At the HSE06 hybrid DFT level, GaTi<sub>4</sub>Se<sub>8</sub> (No. 166) shows a maximum magnitude of the atomic-sphere moment μ(Ti) of 0.29 μ_B.

At the r²SCAN+rVV10 level, TiMo<sub>2</sub>Te<sub>6</sub> (No. 12) shows a ρλ along the worst axis of 90.9 ×10⁻¹⁶ Ω m².

According to r2SCAN meta-GGA, Ba<sub>3</sub>Gd<sub>4</sub>O<sub>9</sub> (No. 146) has a G of 44.0 GPa, a Young's modulus E of 116 GPa, a Poisson's ratio ν of 0.32, a crystallographic density D<sub>x</sub> of 6.94 g/cc, a K of 105 GPa and an A<sub>U</sub> of 0.32.

At the r2SCAN meta-GGA level, SrZrTaIr<sub>2</sub> (No. 119) shows a density of states at the Fermi level with spin-orbit coupling of 0.55 per eV per atom.